At the DFT (r2SCAN) level, monoclinic GeNb$_{2}$O$_{6}$ [Cc] shows a u$_{rms}$(O) along a at 298 K of 0.084 Å, an RMS atomic displacement (O, b axis, 298 K) of 0.088 Å and an rms vibrational amplitude of oxygen in the c direction at 298 K of 0.083 Å.
According to DFT (r2SCAN), triclinic WTc$_{2}$Se$_{4}$ [P1] has an E_above_hull of 0.0 meV atom⁻¹, an energy of cohesion of 4.99 eV atom⁻¹, a theoretical density of 7.66 g/cm^3 and a formation energy with SOC of -0.610 eV atom⁻¹.